Simulation summary

Within DFT (r2SCAN), LiSrP (P63/mmc) is found to have a magnetic moment per formula unit of 0.00 μB.
Within DFT (r2SCAN), NdPa2O6 (P-3m1) (remark: 4f moments left out) is found to have a magnetic moment per formula unit of 0.00 μB.
lanthanum cobaltite (R-3c) was studied in r²SCANh, where its magnetic moment per formula unit equals 0.00 μB.
PtAl2V2Te7 (P3m1) was studied in r²SCAN+D4, where its magnetic moment per formula unit equals 0.00 μB.
Ti4MoC4N (R-3m) was studied in r²SCAN+rVV10, where its magnetic moment per formula unit equals 0.00 μB.
NbP (I41md) was studied in DFT (r2SCAN), where its magnetic moment per formula unit equals 0.00 μB.
Within r²SCAN+U, Ni8CrGe7Te8O48 (C2) (remark: the magnetic order is undecided) is found to have a magnetic moment per formula unit of 2.00 μB.
TcP2 (Pnnm) was studied in DFT (r2SCAN), where its magnetic moment per formula unit equals 0.00 μB.
Within DFT (r2SCAN), Ba2ZrO4 (Pbam) is found to have a magnetic moment per formula unit of 0.00 μB.
Co2IrBi (C2/m) was studied in r²SCAN+rVV10 (remark: the magnetic order is undecided), where its magnetic moment per formula unit equals 4.26 μB.
Within DFT-PBEsol, NaIn2AlF6 (Fm-3m) is found to have a magnetic moment per formula unit of 0.00 μB.
V3Mo2Ru (Cmmm) was studied in DFT (r2SCAN), where its magnetic moment per formula unit equals 0.00 μB.